Simulation summary

| Crystal | Space group | Functional | Heat of fusion by a potential corrected by DFT [kJ/mol] | Relative volume change upon melting from a DFT-corrected interatomic potential [%] | Melting point [K] | measured |
|---|---|---|---|---|---|---|
| Ho-Al compound Ho$_{3}$Al$_{2}$ | No. 136 | PET-OMat corrected by r2SCAN, by thermodynamic integration | 74.0 | 2.0 | 1328 | - |
| B1 sodium fluoride (NaF) | - | PET-MAD corrected by r2SCAN, by thermodynamic integration | 32.6 | 22.0 | 1266 | melting point = 1261 K (NaCl type) |